Simulation summary

Crystal	Space group	Theory	Remark	Result
TiPtAg	P4/nmm, #129	DFT-PBEsol	-	unit cell volume 95.33 Å³; number of atoms in the cell 6
W2Ru3Ir3	Pm	DFT (r2SCAN)	-	unit cell volume 113.7 Å³; number of atoms in the cell 8
A15 trichromium silicide	-	r2SCAN-L	-	unit cell volume (Z = 2) 89.79 Å³
AlBAs2	C2/m, #12	DFT (LDA)	doubtful: it relaxed to a cell whose proportions differ from the given one's by over 8%	unit cell volume (Z = 4) 263.5 Å³
ordered LiAgZnGe0.5Si0.5O4	P1, #1	hybrid DFT (HSE06)	-	unit cell volume (16 atoms) 192.5 Å³
B2 MgSc	Pm-3m, #221	PET-MAD-S 1.6 (machine-learned potential)	-	unit cell volume (Z = 1) 46.71 Å³; volume per atom 23.35 Å³
Ta2AuPd	Pmmm, #47	WC	-	unit cell volume 65.69 Å³; number of atoms in the cell 4
CaLa2RhS2O4	P-1, #2	DFT (r2SCAN)	-	unit cell volume (Z = 1) 171.1 Å³
Ba2Cu2Te2Se	C2/m	DFT (r2SCAN)	-	unit cell volume (Z = 2) 462.3 Å³; volume per atom 33.02 Å³
FeRu2Co2Pt4	Cm, #8	DFT (r2SCAN)	-	unit cell volume 250.6 Å³; number of formula units Z 2
La4SbO4I	C2/m, #12	r2SCAN+D4	-	unit cell volume (20 atoms) 451.6 Å³
TaNbN2	P-6m2	PET-OMAD-S (machine-learned potential)	-	unit cell volume 42.62 Å³; number of atoms in the cell 4
Ni5GaP	P4/mmm	DFT (r2SCAN)	-	unit cell volume (7 atoms) 78.76 Å³; volume per atom 11.25 Å³
Bi2TiO5	Cmc2_1, #36	DFT (r2SCAN)	-	unit cell volume 496.6 Å³; number of formula units Z 4
Y3VO6	R-3	hybrid DFT (HSE06)	-	unit cell volume (hexagonal axes, 60 atoms) 810.0 Å³; volume per atom 13.50 Å³
sphalerite-type cadmium telluride	-	rSCAN	-	unit cell volume 283.0 Å³; number of atoms in the cell 8
Y6Fe16Co7	Fm-3m, #225	DFT (r2SCAN)	-	unit cell volume 1725 Å³; number of atoms in the cell 116
Cs4IBr3	Pm-3m	rev-vdW-DF2	-	unit cell volume 399.5 Å³; number of atoms in the cell 8; volume per atom 49.94 Å³
CuZnGa2	Cmcm, #63	HISS	-	unit cell volume 248.8 Å³; number of formula units Z 4
Li2InSb	P4/mmm, #123	SCAN	doubtful: the k-mesh, or the interpolation on it, may be too coarse	unit cell volume (4 atoms) 79.47 Å³; volume per atom 19.87 Å³
LiCuAlGaSe4	I-4	PBEsol+U	-	unit cell volume 351.3 Å³; number of formula units Z 2
Ca2Fe3O8	P1, #1	r2SCAN+U	-	unit cell volume 154.2 Å³; number of formula units Z 1; volume per atom 11.86 Å³
cubic magnesium germanide	-	vdW-DF3-opt2	-	unit cell volume (Z = 4) 258.7 Å³
β-GeS2	P21/c	rVV10	-	unit cell volume (Z = 16) 1244 Å³